Simulation summary

Within r2SCAN, monoclinic Pt$_4$Sr$_3$Ge$_2$ (space group C2/m, no. 12) is found to have an elastic constant (C46) of -6.5 GPa. trigonal Nb$_2$ZrC$_3$ (space group P$\bar{3}$m1, no. 164) (spin-orbit: if heavy) was studied in r2SCAN with the coupling to phonons, where its Sommerfeld coefficient γ in r2SCAN, with any correction for spin-orbit coupling equals 6.63 mJ/(mol K²). Within r2SCANh, LiInS2 (space group Pna21) (on the r2SCAN structure) is found to have a calculated least direct gap of 3.36 eV. When LiInS2 (Pna21) is measured, the band gap is 3.6 eV. monoclinic CsH$_3$Se$_2$O$_8$ (space group P2$_1$/c, no. 14) was studied in r2SCAN, where its electrons per atom (filled shells, O 2p) equals 4.9 and its band centre from the valence band top (filled shells, O 2p) equals -2.11 eV.